Calculated properties

InCrSbO6 (P42nm, #102)
functional: r2SCAN+U
bulk modulus: 213 GPa

SnO(SeO3) (Ima2, #46)
functional: DFT (r2SCAN)
bulk modulus: 62 GPa